First-principles data

| crystal | theory | remark | result |
|---|---|---|---|
| amorphous Ti32Zr26W24B18 | r2SCAN | a learned potential made the glass; this method failed its lab check | total thermal conductivity κ<sub>tot</sub> at 100 K 1.75 W/m·K; total thermal conductivity κ<sub>tot</sub> at 150 K 2.49 W/m·K; total thermal conductivity κ<sub>tot</sub> at 200 K 3.22 W/m·K; total thermal conductivity κ<sub>tot</sub> at 250 K 3.93 W/m·K; total thermal conductivity κ<sub>tot</sub> at 400 K 6.09 W/m·K; total thermal conductivity κ<sub>tot</sub> at 500 K 7.56 W/m·K |
| amorphous Mo<sub>0.72</sub>Ti<sub>0.16</sub>Si<sub>0.12</sub> alloy | r2SCAN | a learned potential made the glass; this method failed its lab check | total thermal conductivity κ<sub>tot</sub> at 600 K 12.1 W/m·K |
| amorphous W<sub>0.64</sub>B<sub>0.36</sub> alloy | r2SCAN | a learned potential made the glass; this method failed its lab check | total thermal conductivity κ<sub>tot</sub> at 100 K 1.86 W/m·K; total thermal conductivity κ<sub>tot</sub> at 150 K 2.64 W/m·K; total thermal conductivity κ<sub>tot</sub> at 200 K 3.41 W/m·K; total thermal conductivity κ<sub>tot</sub> at 250 K 4.17 W/m·K; total thermal conductivity κ<sub>tot</sub> at 400 K 6.49 W/m·K; total thermal conductivity κ<sub>tot</sub> at 500 K 8.05 W/m·K |
| amorphous W74P18Pt8 | r2SCAN | a learned potential made the glass; this method failed its lab check | total thermal conductivity κ<sub>tot</sub> at 600 K 9.64 W/m·K |
| a-Mo–Si (50 at.% Mo and 50 at.% Si) | r2SCAN | a learned potential made the glass; this method failed its lab check | total thermal conductivity κ<sub>tot</sub> at 100 K 1.52 W/m·K; total thermal conductivity κ<sub>tot</sub> at 150 K 2.16 W/m·K; total thermal conductivity κ<sub>tot</sub> at 200 K 2.75 W/m·K; total thermal conductivity κ<sub>tot</sub> at 250 K 3.33 W/m·K; total thermal conductivity κ<sub>tot</sub> at 400 K 5.05 W/m·K; total thermal conductivity κ<sub>tot</sub> at 500 K 6.20 W/m·K |